DFT results

[r2SCAN] hexagonal potassium protactinium fluoride (K2PaF6) (P-62m, hexagonal): total magnetic moment per formula unit = 0.00 μB
[r2SCAN+U] rhombohedral lutetium zinc iron oxide (LuZnFeO4) (R3m, rhombohedral): magnetic moment per formula unit = 0.00 μB
[r2SCAN] FeB-type YPt: total magnetic moment per formula unit = 0.00 μB
[r2SCAN+U] hexagonal copper technetium oxide (Cu2TcO3) (P63/mcm, hexagonal): total magnetic moment = 0.00 μB per formula unit
[r2SCAN] orthorhombic Mn-Fe-Al compound MnFeAl4 (Cmmm, orthorhombic): magnetic moment per formula unit = 0.00 μB
[revPBE] cubic titanium difluoride (Fm-3m, cubic) (remark: other calculations of this phase find no net moment): total magnetic moment = 2.00 μB per formula unit
[r2SCAN] FeCo2F9 (P1): net magnetic moment = 0.00 μB per formula unit
[LDA] Pd2TiIn (Fm-3m): net magnetic moment = 0.00 μB per formula unit
[r2SCAN] Mn4RuAu (P4/mmm): net moment per formula unit = 0.00 μB
[r2SCAN+rVV10] cubic distrontium germanide (Fm-3m, cubic): net moment = 0.00 μB/formula unit
[r2SCAN] tetragonal vanadium cobalt palladium nitride (VCo2PdN) (P4/mmm, tetragonal) (remark: another spin order may be lower): magnetic moment per formula unit = 4.04 μB
[r2SCAN+rVV10] trigonal ScSiSe3 (P-31m, trigonal): magnetic moment per formula unit = 0.00 μB
[PBEsol+SOC] rhombohedral cesium rubidium gadolinium oxide (CsRb3Gd4O8) (R-3m, rhombohedral) (remark: another spin order may be lower): magnetic moment per formula unit = 27.82 μB
[r2SCAN+rVV10] orthorhombic cesium tetrabromocadmate (Ama2, orthorhombic): net magnetic moment = 0.00 μB/formula unit
[r2SCAN] trigonal CaAs2O6 (P-31m, trigonal): net magnetic moment = 0.00 μB per formula unit
[PBEsol] cubic Cr-Co compound CrCo3 (Pm-3m, cubic) (remark: doubtful: a reported test of magnetic order or of stability may not show what is said of it): net magnetic moment = 0.21 μB per formula unit